DFT results

compound & symmetry & functional & result \\
\hline
orthorhombic AuCu & Pmmn & MACE-MPA-0 (machine-learned potential) & volume of the conventional unit cell 60.93 Å³; number of formula units Z 2; volume per atom 15.23 Å³ \\
SrLaCuN2 & P4/nmm & r2SCAN & cell volume 177.8 Å³; number of formula units Z 2 \\
trigonal TiCuB & P$\bar{3}$m1 & r2SCAN & unit cell volume (6 atoms) 69.42 Å³ \\
cubic CsBaLaIrO$_{6}$ & F$\bar{4}$3m & r2SCAN & unit cell volume (Z = 4) 644.4 Å³ \\
monoclinic InB$_{5}$N$_{6}$ & Cm & MACE-MPA-0 (machine-learned potential) & unit-cell volume (24 atoms) 196.2 Å³ \\
orthorhombic HfCu & Pmma & HSE06 & cell volume V 68.17 Å³; number of atoms in the cell 4; volume per atom 17.04 Å³ \\
monoclinic Mn$_{2}$Al$_{2}$O$_{5}$(OH)$_{3}$ & Pm & r²SCAN+rVV10 & cell volume (Z = 1) 116.7 Å³ \\
Sc2SnO & R-3m & PBEsol & unit cell volume (hexagonal axes) 196.2 Å³; number of atoms in the cell 12 \\
tetragonal Pd$_{4}$Cu$_{5}$ & I4/mmm & SG4 & unit cell volume (Z = 2) 232.7 Å³; volume per atom 12.93 Å³ \\
Pt4Ge4Te3S & R3 & r2SCAN & conventional cell volume (hexagonal axes) 719.6 Å³; number of formula units Z 3 \\
trigonal YScAu$_{2}$Ge$_{2}$ & P3m1 & r2SCAN & volume of the unit cell (6 atoms) 118.6 Å³ \\
hexagonal CaPt$_{6}$C$_{3}$ & P$\bar{6}$m2 & r2SCAN & unit cell volume (10 atoms) 155.2 Å³ \\
orthorhombic Fe$_{3}$Al$_{4}$N$_{5}$ & C222 & r2SCAN & volume of the unit cell (48 atoms) 517.9 Å³ \\
tetragonal MnZnTe$_{2}$ & P$\bar{4}$m2 & rVV10 & conventional cell volume 112.3 Å³; number of formula units Z 1 \\
Cs2O3(ClO4) & Amm2 & r2SCAN & conventional cell volume 390.4 Å³; number of atoms in the cell 20 \\
monoclinic HfSnS$_{2}$Se$_{2}$ & Pm & rev-vdW-DF2 & unit cell volume 148.8 Å³; number of formula units Z 1 \\